DFT results

Within PBEsol, Mg2Zn2CdO5 in Cm is found to have a volume of the unit cell of 251.3 Å³ and a number of formula units Z of 2.
Within r2SCAN+rVV10, tetragonal CsN3 in I4/mcm is found to have a volume of the unit cell of 335.5 Å³ and a number of atoms in the cell of 16.
Within r2SCAN, MgTiCu4Al2 in P4/mmm is found to have a volume of the unit cell (Z = 1) of 109.0 Å³.
SrCaCuN in Cmcm was studied in SevenNet-l3i5 (machine-learned potential), where its volume of the unit cell (Z = 4) equals 352.6 Å³.
ScTe in P4/nmm was studied in OFR2, where its volume of the unit cell equals 98.50 Å³ and its number of atoms in the cell equals 4.
Within r2SCAN, Ir2CuInB in P4/mmm is found to have a volume of the unit cell (Z = 1) of 68.95 Å³.
Lu2SnGeO7 in Imma was studied in MACE-MPA-0 (machine-learned potential), where its volume of the unit cell (Z = 4) equals 518.6 Å³.
Ba2Ga2AlSi in P-4m2 was studied in HSE06, where its volume of the unit cell (6 atoms) equals 168.2 Å³ and its volume per atom equals 28.03 Å³.
Within r2SCAN, ZrIrIn in Pnma is found to have a volume of the unit cell (12 atoms) of 236.4 Å³ and a volume per atom of 19.70 Å³.
Ta2NbAsP2 in Amm2 was studied in TM, where its volume of the unit cell equals 193.1 Å³ and its number of formula units Z equals 2.
Within PBEsol, In4GaP3Sb2 in Imm2 (remark: doubtful: it relaxed to a cell whose proportions differ from the given one's by over 8%) is found to have a volume of the unit cell of 554.2 Å³ and a number of formula units Z of 2.
Na2CuMnBr6 in P1 was studied in r2SCAN+U+rVV10, where its volume of the unit cell (Z = 2) equals 551.6 Å³.